r²SCAN+rVV10 gives BaCl9Cs3Ge2 in P-3m1 a Ge quadrupolar coupling constant C_Q (absolute value) of 0.875 MHz and a position of the highest-frequency peak in the germanium NQR spectrum of 0.146 MHz.